| crystal | space group | case | functional | remark | change in total magnetization [Bohr magnetons] |
|---|---|---|---|---|---|
| TiCr<sub>2</sub>LiSe<sub>6</sub> | P-3m1 | neutral Cr-site vacancy, Cr-rich | r2SCAN+rVV10 | ends as Li on Cr's site, 4.8 Å from a vacancy of Li | 5.7 |
| Sn(SeO3)2 | P21/c | neutral Se vacancy, Se-rich | r2SCAN | - | 0.0 |
| antiferroelectric lead zirconium oxide | - | neutral Pb-site vacancy, site 4g at 0.2 0.13 0, Pb-rich | r2SCAN | - | 0.0 |
| monoclinic bismuth manganese trioxide | C2/c | neutral O-site vacancy, site 8f at 0.1 0.17 0.08, O-rich | r2SCAN+U | - | 2 |
| gillespite-type CrSrSi<sub>4</sub>O<sub>10</sub> | - | neutral Sr-site vacancy, Sr-rich | r2SCAN+U | - | 0.0 |
| α-Sr2VO4 | I4/mmm | neutral Sr vacancy, Sr-rich | r2SCAN+U | - | 2 |
| X1-lanthanum monosilicate | - | neutral Si-site vacancy, Si-rich | r2SCAN | - | 0.0 |
| SnHfS<sub>3</sub> | Pnma | neutral Hf-site vacancy, Hf-rich | r2SCAN+rVV10 | - | 0.0 |